{"compound": "orthorhombic S₂Sb₂Te", "space_group": "Pnma, no. 62", "method": "r2SCAN+rVV10", "computed band gap [eV]": 1.36}